crystal & space group & theory & result \\
\hline
tetragonal Fe$_{6}$Co$_{3}$PdNi$_{2}$ & P4/mmm & SevenNet-0 (machine-learned potential) & unit cell volume (12 atoms) 141.2 Å³ \\
tetragonal Ir$_{5}$Pt & P4/mmm & r2SCAN & unit cell volume (Z = 1) 86.34 Å³ \\
hexagonal ZrC & P6$_{3}$/mmc & r²SCAN+rVV10 & cell volume V 51.89 Å³; number of atoms in the cell 4 \\
orthorhombic Al$_{2}$SbAs & Ima2 & PBEsol & unit cell volume 832.8 Å³; number of atoms in the cell 32 \\
tetragonal ThSbTe & P4/nmm & SevenNet-0 (machine-learned potential) & unit cell volume (Z = 2) 181.0 Å³; volume per atom 30.17 Å³ \\
tetragonal HfAuGe & I4/mmm & PBEsol & cell volume V (Z = 4) 212.9 Å³ \\
Ti3Cr2 & I4/mmm & PBEsol & volume of the conventional unit cell (Z = 2) 141.4 Å³ \\
tetragonal Ti$_{3}$ZrO$_{8}$ & P$\bar{4}$2m & PBEsol & volume of the conventional unit cell 120.0 Å³; number of atoms in the cell 12 \\
orthorhombic V$_{3}$C & Cmcm & r2SCAN & cell volume V (Z = 4) 171.6 Å³ \\
MgTiO3 & P4mm & PBEsol+U & unit cell volume (Z = 1) 61.26 Å³ \\
monoclinic C$_{10}$F$_{8}$ & P2$_{1}$/c & r²SCAN+D3(BJ) & unit cell volume (Z = 2) 433.4 Å³ \\
tetragonal Tl$_{4}$HgTe$_{3}$ & I4/mcm & r²SCAN+rVV10 & volume of the unit cell (Z = 4) 975.4 Å³ \\
orthorhombic Sc$_{4}$TeS$_{2}$ & Cmcm & r2SCAN & volume of the unit cell (28 atoms) 573.3 Å³ \\
monoclinic Sc$_{3}$InN$_{4}$ & C2/m & r2SCAN & cell volume 188.4 Å³; number of formula units Z 2 \\
Nb2CP2 & C2/m & LDA & cell volume V 133.3 Å³; number of atoms in the cell 10 \\
stannite Cu$_{2}$ZnSnS$_{4}$ & - & r²SCAN+SOC & volume of the conventional unit cell 316.9 Å³; number of formula units Z 2 \\